Compound & Space group & Theory & Remark & Result \\
\hline
Si5Se5S & Cm & LDA & - & volume of the unit cell (22 atoms) 438.2 Å³ \\
Pb6SSe5 & C2/m & GFN1-xTB (tight binding) & - & volume of the unit cell 611.5 Å³; number of atoms in the cell 24 \\
PdSiTe & F-43m & AM05 & - & volume of the unit cell 248.3 Å³; number of atoms in the cell 12 \\
Sr2FeAuP2 & P-6m2 & WC & not the ground state & volume of the unit cell 130.4 Å³; number of atoms in the cell 6; volume per atom 21.73 Å³ \\
InTaS2Se2 & Pm & PET-OMAD-S+D3(BJ) (machine-learned potential) & - & volume of the unit cell (Z = 1) 126.9 Å³ \\
MgZr3Bi2 & P-4m2 & r²SCAN+rVV10 & - & volume of the unit cell 140.7 Å³; number of formula units Z 1; volume per atom 23.45 Å³ \\
EuAgSn3 & I4mm & PET-OMat-S (machine-learned potential) & - & volume of the unit cell 283.3 Å³; number of formula units Z 2; volume per atom 28.33 Å³ \\
RbKMgCl4 & I4mm & r²SCAN+rVV10 & - & volume of the unit cell (Z = 2) 383.3 Å³; volume per atom 27.38 Å³ \\